Calculated properties

Q: What does SevenNet-l3i5 (machine-learned potential) give for Ba6SiGeO10 (space group I-42m)?
A: The unit cell volume is 637.7 Å³, the number of atoms in the cell is 36 and the volume per atom is 17.71 Å³.

Q: What does r2SCAN give for Lu2TeS (space group R-3m)?
A: The volume of the conventional unit cell (hexagonal axes) is 277.6 Å³ and the number of formula units Z is 3.

Q: What does r2SCAN give for ScAl2Ge (space group I4/mmm)?
A: The unit cell volume is 138.6 Å³ and the number of formula units Z is 2.

Q: What does MACE-MPA-0 (machine-learned potential) give for PbTe (space group P63/mmc)?
A: The unit-cell volume (Z = 2) is 143.1 Å³ and the volume per atom is 35.78 Å³.

Q: What does r2SCAN give for ordered Hg0.25Cd0.75O (space group C2)?
A: The cell volume V is 442.9 Å³ and the number of atoms in the cell is 32.

Task: estimate the SevenNet-l3i5 (machine-learned potential) result for Ta2HfVC3 (space group P1).
Answer: unit cell volume (Z = 1) 86.83 Å³

Q: What does B3LYP give for Cu15AuAl16Se24S8 (space group P1)?
A: The conventional cell volume (Z = 1) is 1418 Å³.

Q: What does PBEsol+U give for YTiSi (space group P4/nmm)?
A: The cell volume V is 119.7 Å³ and the number of formula units Z is 2.